crystal	space group	system	method	remark	result	measured
Fe$_{2}$GaMn	Fm$\bar{3}$m, no. 225	(110) surface plane, 7.9 Å slab	LDA	not the ground state	net moment 0.88 μB per atom	-
Zr$_{12.4}$Al$_{8.9}$Nb$_{7.9}$Y$_{5.2}$O$_{65.6}$ glass	-	-	r2SCAN+rVV10	a learned potential made the glass; this method failed its lab check; its conductivities tend to be low	Allen-Feldman thermal conductivity (100 K) 0.462 W/(m K); Allen-Feldman thermal conductivity (150 K) 0.663 W/(m K); Allen-Feldman thermal conductivity (200 K) 0.811 W/(m K); Allen-Feldman thermal conductivity (250 K) 0.917 W/(m K); Allen-Feldman thermal conductivity (400 K) 1.09 W/(m K); Allen-Feldman thermal conductivity (500 K) 1.15 W/(m K)	-
Ba$_{2}$Ni$_{5}$Si$_{4}$	C2/m, no. 12	-	r²SCAN	-	resistivity times mean free path along worst axis 46.4 ×10⁻¹⁶ Ω m²	-
AlSc$_{7}$	Fm$\bar{3}$m, no. 225	-	r²SCAN	-	states at the Fermi level per eV per atom of its element (Sc 3d) 0.84; states at the Fermi level per eV per atom of its element (Al 3p) 0.16	-
CuPd$_{3}$Sc$_{2}$	P$\bar{3}$m1, no. 164	-	r²SCAN	-	energy of formation -0.72 eV per atom	-
Sr(OH)Cl·4H2O	P-1	electrons	r2SCAN + SOC	-	highest power factor over relaxation time (300 K) 3.0 ×10¹⁰ W/(m K² s); highest power factor over relaxation time (600 K) 8.2 ×10¹⁰ W/(m K² s); highest power factor over relaxation time (900 K) 15 ×10¹⁰ W/(m K² s)	-
RbCoSe2	C2/c	-	HSE06	-	theoretical band gap 1.38 eV	-
Suzuki-type Br$_{8}$Li$_{6}$Mg	Fm$\bar{3}$m, no. 225	-	r²SCAN	without LO-TO splitting	top optical phonon 356 cm⁻¹	-
Co$_{2}$GeSc	Fm$\bar{3}$m, no. 225	-	r²SCAN	-	unscreened plasma energy of free electrons 3.82 eV; lowest plasmon 16.38 eV; sunlight absorbed by an opaque piece 51 %; daylight through a 10 nm film 22 %; mean interband ε2 from 800 to 2500 nm 15	-
Ba3Gd4O9	R3	-	HSE06	-	theoretical band gap 4.58 eV	-
As$_{2}$Mg	I4$_{1}$22, no. 98	-	r²SCAN	-	density 3.98 g/cm³; energy above competing phases 46 meV/atom; cohesive energy 2.91 eV/atom	-
Eu$_{2}$O$_{7}$Pb$_{2}$	Fd$\bar{3}$m, no. 227	-	HSE06	-	theoretical band gap 2.23 eV	-
Al$_{2}$O$_{3}$	Pna2$_{1}$, no. 33	-	r²SCAN	-	bulk modulus 223 GPa	Al2O3 (R-3c): bulk modulus = 250 GPa (ceramic, 293 K, 99.8% Al2O3, 0.2% MgO, 96% dense)
AlCs$_{2}$RbSb$_{2}$	Ibam, no. 72	-	r2SCAN+rVV10	-	energy above hull 0.0 meV/atom; cohesive energy 2.55 eV/atom; density 4.11 g/cm³; formation energy with spin-orbit coupling -0.595 eV/atom	-
RhSbSe	P2$_{1}$3, no. 198	-	r²SCAN	-	rms displacement along one axis (Se, 0 K) 3.6 pm; rms displacement along one axis (Se, 300 K) 6.5 pm; rms displacement along one axis (Rh, 0 K) 3.2 pm; rms displacement along one axis (Rh, 300 K) 5.9 pm; rms displacement along one axis (Sb, 0 K) 3.2 pm; rms displacement along one axis (Sb, 300 K) 6.3 pm	-
Mo3AlB4	Pmmm	-	r²SCAN	-	reflectance (450 nm) 54 %; reflectance (550 nm) 54 %; reflectance (633 nm) 55 %; reflectance (650 nm) 54 %	-
Fe$_{2}$Ni$_{2}$O$_{7}$Sr	I4/mmm, no. 139	-	r2SCAN+U	-	nearest neighbours (Fe–O) 1.84 Å; nearest neighbours (Ni–O) 2.00 Å; nearest neighbours (Sr–O) 2.79 Å	-
MnO$_{8}$Sb$_{2}$Ti	Cmmm, no. 65	-	r2SCAN+U shifted to the HSE06 gap	-	refractive index at long wavelengths 2.16; electronic permittivity 4.65; refractive index at 589 nm 2.42; birefringence at long wavelengths 0.143; birefringence at 589 nm 0.017; onset of direct absorption at 1 per μm 2.09 eV	-
BN:H glass (45 at.% B, 45 at.% N and 10 at.% H, ρ = 3.070 g/cm³)	-	-	r2SCAN+rVV10	a learned potential made the glass; the glass is under strong stress; this method failed its lab check; its conductivities tend to be low	Allen-Feldman thermal conductivity (600 K) 3.35 W/(m K)	-
LaTe2	P4/nmm	-	r2SCAN+rVV10	-	unscreened plasma energy of free electrons 4.69 eV; least unscreened plasma energy over polarisations 0.23 eV; lowest plasmon 15.07 eV; sunlight absorbed by an opaque piece 55 %; daylight through a 10 nm film 60 %; width of hyperbolic range 1.25 eV	-
CuPd$_{6}$Sn$_{2}$	P4$_{2}$/mnm, no. 136	-	r²SCAN	-	unscreened plasma energy of free electrons 5.25 eV; least unscreened plasma energy over polarisations 4.98 eV; plasmonic quality −ε1/ε2 at 633 nm 0.61; sunlight absorbed by an opaque piece 33 %; daylight through a 10 nm film 35 %; width of hyperbolic range 0.00 eV	-
Au$_{2}$GaLaZn	I$\bar{4}$m2, no. 119	-	r²SCAN	-	energy of formation -0.67 eV per atom	-
Y2Hf2O5Se2	I4/mmm	O vacancy, site 8g at 0 0.5 0.1	r2SCAN with HSE06 band edges	further charges may be stable	unpaired electrons (charge +2) 0.00; unpaired electrons (charge +1) 1; unpaired electrons (charge 0) 0.00	-
Al$_{2}$GeSe	I$\bar{4}$2d, no. 122	-	r²SCAN	-	electron Frohlich coupling 0.328; electron polaron binding 13 meV; electron polaron mass 0.46 m_e; hole Frohlich coupling 0.399; hole polaron binding 16 meV; hole polaron mass 0.59 m_e	-